anatase TiO2 (I41/amd), electrons / r²SCAN+SOC / largest ratio of power factor to scattering time at room temperature: 5.7 ×10¹⁰ W/(m K² s) / largest ratio of power factor to scattering time at 600 K: 15 ×10¹⁰ W/(m K² s) / largest ratio of power factor to scattering time at 900 K: 26 ×10¹⁰ W/(m K² s)